Calculations on KHf$_2$(AsO$_4$)$_3$ (R-3c) with DFT (r2SCAN) yield a hydrostatic bulk modulus of 110 GPa.
Calculations on Pb2AuI7 (P-1) with r2SCAN+rVV10 yield a hydrostatic bulk modulus of 16.0 GPa.